Calculated properties

## Sr2TiSnO6 [No. 123]
DFT (PBEsol) results
conventional cell volume (10 atoms): 125.9 Å³

## MgSiCo2 [Fm-3m]
r2SCAN meta-GGA results
unit cell volume: 178.9 Å³
number of formula units Z: 4

## SiGe [P3m1]
DFT (PBEsol) results
volume of the conventional unit cell: 128.7 Å³
number of atoms in the cell: 6

## CoNi3Mn4 [No. 229]
PET-OMat-S (machine-learned potential) results
conventional cell volume (Z = 2): 195.5 Å³

## Ca2TaSnO6 [No. 123]
DFT-LDA results
unit cell volume: 125.7 Å³
number of atoms in the cell: 10
volume per atom: 12.57 Å³

## SrAg [Pnma]
r2SCAN meta-GGA results
unit-cell volume: 505.6 Å³
number of atoms in the cell: 16

## KAl7Si2F30 [R-3m]
r2SCAN meta-GGA results
unit cell volume (hexagonal axes): 1789 Å³
number of formula units Z: 3

## In3GaAs4 [No. 8]
optB86b-vdW results
volume of the unit cell: 439.8 Å³
number of formula units Z: 2
volume per atom: 27.49 Å³

## NiAs-type IrTe
DFT (PBE) results
unit-cell volume: 82.84 Å³
number of atoms in the cell: 4

## bridgmanite (MgSiO3)
r²SCAN0 results
unit cell volume (Z = 4): 159.0 Å³
volume per atom: 7.950 Å³

## In6P2As3Sb [Pmm2]
PET-OMAD-S (machine-learned potential) results
unit-cell volume: 338.3 Å³
number of formula units Z: 1
volume per atom: 28.19 Å³

## PdSO3 [No. 11]
vdW-DF3-opt2 results
unit cell volume: 143.4 Å³
number of formula units Z: 2

## V5Ga3 [No. 140]
r2SCAN meta-GGA results
unit cell volume: 451.5 Å³
number of atoms in the cell: 32
volume per atom: 14.11 Å³

## half-Heusler HfPdSn [No. 216]
BEEF-vdW results
unit cell volume: 260.2 Å³
number of atoms in the cell: 12

## Ta2W2Mo [No. 107]
EAM (force field) results
cell volume (10 atoms): 165.7 Å³

## Sc3C2 [No. 167]
r2SCAN meta-GGA results
cell volume V (hexagonal axes, Z = 6): 457.3 Å³
volume per atom: 15.24 Å³

## LaCu2Ga3 [P6/mmm]
SG4 results
unit cell volume (Z = 1): 101.5 Å³

## Nb2Al [No. 139]
PET-OMat-S (machine-learned potential) results
volume of the unit cell: 106.1 Å³
number of atoms in the cell: 6

## Hf2Co3Si [No. 194]
r2SCAN meta-GGA results
unit cell volume (Z = 2): 160.2 Å³

## LuTi6C3O6 [P-31m]
r2SCAN meta-GGA results
unit-cell volume: 180.8 Å³
number of atoms in the cell: 16
volume per atom: 11.30 Å³

## Ni3In5Sn3Sb [No. 38]
DFT-LDA results
volume of the unit cell: 511.3 Å³
number of formula units Z: 2

## NaBi [P4/mmm]
DFT (PBE) results
unit cell volume: 58.56 Å³
number of atoms in the cell: 2

## ordered Ba0.5Ca1.5Mg [No. 123]
r2SCAN meta-GGA results
cell volume (6 atoms): 231.9 Å³

## Li2Hf2CN2 [No. 166]
r2SCAN meta-GGA results
unit cell volume (hexagonal axes, 21 atoms): 224.1 Å³
volume per atom: 10.67 Å³

## GeSi2O6 [C2]
rigid-ion Morse (force field) results
unit cell volume (Z = 2): 247.4 Å³

## Na6ZnTl2 [C2/m]
DFT (PBEsol) results
cell volume V (18 atoms): 517.7 Å³

## Lu2HgF8 [No. 8]
HSE06 hybrid DFT results
unit cell volume (Z = 2): 281.4 Å³

## SrAuAl3 [No. 107]
SOGGA results
unit-cell volume: 208.6 Å³
number of atoms in the cell: 10

## TiCu [P-6m2]
PET-MAD-S 1.6 (machine-learned potential) results
cell volume (2 atoms): 28.07 Å³

## tetragonal Ag2CdI4 [No. 121]
r2SCAN meta-GGA results
conventional cell volume: 539.7 Å³
number of atoms in the cell: 14
volume per atom: 38.55 Å³

## MoCdInF6 [No. 149]
vdW-DF-cx results
cell volume V (9 atoms): 159.6 Å³
volume per atom: 17.73 Å³

## PbSi3C2Ge2 [P-4m2]
PET-MAD-S 1.6 (machine-learned potential) results
conventional cell volume (Z = 1): 132.9 Å³